Simulation summary

According to HSE06+D3, rhombohedral platinum(II) bromide (PtBr₂) (R3̄m) has a volume of the conventional unit cell (hexagonal axes, 54 atoms) of 1403 Å³.
According to r²SCAN+D3(BJ), orthorhombic AuInTe₂ (Pccm) has a volume of the conventional unit cell of 260.0 Å³ and a number of atoms in the cell of 8.
At the r²SCAN level, demicheleite-(I) (bismuth sulfoiodide) (Pnma) shows a volume of the conventional unit cell (12 atoms) of 393.0 Å³ and a volume per atom of 32.75 Å³.
At the r²SCAN+SOC level, α-Ta2C (P-3m1) shows a volume of the conventional unit cell (Z = 1) of 41.35 Å³.